{"compound": "HfTi2Li3", "space_group": "P4/mmm", "method": "HSE06 hybrid DFT", "volume of the conventional unit cell [Å³]": 104.1, "number of formula units Z": 1}